crystal  space group  theory  5d-projected local density of states at the Fermi level per eV per lanthanum atom  4f-projected local density of states at the Fermi level per eV per lanthanum atom  5d-projected local density of states at the Fermi level per eV per iridium atom  3p-projected local density of states at the Fermi level per eV per phosphorus atom
Ir2LaP  P6_222  r2SCAN  0.24  0.041  0.19  0.15